First-principles data

compound  space group  system  method  remark  result
amorphous Se-Ge-Te (39 at.% Ge and 21 at.% Te, balance Se)  -  -  r2SCAN+rVV10  a learned potential made the glass; this method failed its lab check; its conductivities tend to be low  Allen-Feldman thermal conductivity (600 K) 0.152 W/(m K)
L12 CoPt$_{3}$  -  -  DFT (r2SCAN)  -  density 18.62 g/cm³; energy above competing phases 60 meV/atom; cohesive energy 5.49 eV/atom; states at Fermi level 1.54 per eV per atom
cubic Br2 K1 Rb1  Fm$\bar{3}$m  -  DFT (LDA)  -  lowest optical phonon at the zone centre (negative if imaginary) 94.15 cm⁻¹
rhombohedral Cd1 F6 Pt1  R$\bar{3}$  -  DFT (LDA)  -  static permittivity 5.5
tetragonal Cr1 Fe1 Ni2  I$\bar{4}$m2  -  DFT (r2SCAN)  -  reflectance (450 nm) 63 %; reflectance (550 nm) 64 %; reflectance (633 nm) 64 %; reflectance (650 nm) 64 %
monoclinic aluminum niobate  P2/c  holes  r2SCAN with spin–orbit coupling  -  Seebeck coefficient at 300 K (doping 1e+18 per cm³) 716 μV/K; Seebeck coefficient at 300 K (doping 1e+19 per cm³) 518 μV/K; Seebeck coefficient at 300 K (doping 1e+20 per cm³) 320 μV/K; Seebeck coefficient at 300 K (doping 1e+21 per cm³) 138 μV/K
tetragonal Bi2 Ca1 Mg1  P4/nmm  -  r2SCAN+rVV10  -  resistivity times mean free path along worst axis 314 ×10⁻¹⁶ Ω m²
rhombohedral Ga5 Rh9 Sr4  R$\bar{3}$m  -  DFT (r2SCAN)  -  nearest neighbours (Rh–Ga) 2.49 Å; nearest neighbours (Sr–Rh) 3.14 Å; nearest neighbours (Sr–Ga) 3.28 Å
rhombohedral Al1 Cr2 Ga1 O6  R3  at T = 600 K  r2SCAN+U  -  frequency below which heat is carried in 100 nm grains (50%) 120 cm-1; frequency below which heat is carried in 100 nm grains (90%) 317 cm-1
monoclinic Cu1 O6 Pt1 Sr3  C2/c  -  hybrid DFT (HSE06)  -  sizes of the largest moments within atomic spheres (Cu) 0.71 μB
trigonal Se1 Te1 Ti1  P$\bar{3}$m1  -  rVV10  -  lowest optical phonon at the zone centre (negative if imaginary) 27.99 cm⁻¹
Be2Sn2AsP3  C2  -  hybrid DFT (HSE06)  -  calculated band gap 1.48 eV